Simulation summary

Crystal	Case	Functional	Remark	Vertical level above valence band (charge +1 to 0) [eV]	Vertical level below conduction band (charge +1 to 0) [eV]
a-N$_{40}$O$_{20}$Si$_{40}$	Ca at an interstitial site, average over sites	DFT-HSE06	this method missed its lab check in oxides; a learned potential made the glass; only 1 of 6 sites gave a value	4.37	0.77